{"formula": "CsRbNaYCl₆", "sg": "No. 216", "xc": "DFT-PBEsol", "volume of the unit cell [Å³]": 1194, "number of formula units Z": 4}
{"formula": "VNiCoGa", "sg": "No. 216", "xc": "DFT-r2SCAN", "volume of the unit cell [Å³]": 191.6, "number of atoms in the cell": 16}
{"formula": "magnesium selenide", "sg": "No. 36", "xc": "DFT-PBEsol", "volume of the unit cell [Å³]": 209.3, "number of atoms in the cell": 8}
{"formula": "LuTaP₂", "sg": "No. 194", "xc": "DFT-r2SCAN", "volume of the unit cell [Å³]": 143.4, "number of atoms in the cell": 8}